First-principles data

Formula	Method	Energy relative to the starting structure [eV]
Si: silicon with 1 C, 1 O and 1 H added, in charge state −1, structure 3cf99d	PBEsol	-1.41